Task: estimate the r2SCAN with HSE06 band edges result for interstitial Se in β-Ga2Se3 (remark: further charges may be stable).
Answer: PL FWHM (300 K, electron capture, initial charge +1) 0.42 eV